First-principles data

crystal & space group & theory & formation energy from the elements [eV/atom] \\
\hline
Ca9In3N2 & P-3m1 & r2SCAN & -0.72 \\